* MgPdPtCu (Pmmm): r2SCAN mean Bader basin volume (Mg) 5.0 Å³, mean Bader basin volume (Pd) 18.4 Å³, mean Bader basin volume (Pt) 21.6 Å³, mean Bader basin volume (Cu) 12.1 Å³
* NaLi2CuH4 (No. 121): r2SCAN mean Bader basin volume (Na) 9.3 Å³, mean Bader basin volume (Li) 3.7 Å³, mean Bader basin volume (Cu) 18.0 Å³, mean Bader basin volume (H) 11.1 Å³